First-principles data

| Crystal | Space group | Method | V/N [A^3/atom] |
|---|---|---|---|
| Ti-Ni-Al compound TiNi₂Al | Fm-3m | optB88-vdW | 13 |